First-principles data

InAl6Sb7 [R3m], neutral Sb vacancy (site 6 of 7), 42-atom cell / BEEF-vdW (remark: doubtful) / total spin moment m_s of the cell: 0.109 μ_B / largest single-site spin moment (m_max): 0.010 μ_B
ordered K0.5Na0.5CuTe [No. 164], Sb at the Te position, 1 in 8 / r2SCAN+rVV10 (remark: doubtful) / total spin moment m_s of the cell: 0.413 μ_B / largest single-site spin moment (m_max): 0.031 μ_B
AgCaAsO4 [No. 82], neutral interstitial F atom, 28-atom cell / HLE17 / total spin moment m_s of the cell: 1 μ_B / largest single-site spin moment (m_max): 0.349 μ_B
CuNiCoSi [No. 216], Au at the Co position, 1 in 8 / PBEsol (remark: doubtful) / total spin moment m_s of the cell: 2.961 μ_B
Al5GaInP7 [No. 160], neutral vacancy on the Al sublattice (site 2 of 5), 42-atom cell / PBEsol (remark: doubtful) / total spin moment m_s of the cell: 0.999 μ_B / largest single-site spin moment (m_max): 0.067 μ_B